Simulation summary

[r2SCAN meta-GGA] LuAuBe (P63/mmc): total magnetic moment per atom = 0.00 μB per atom
[DFT (PBEsol)] HfZrN (P3m1): theoretical bandgap = 0.00 eV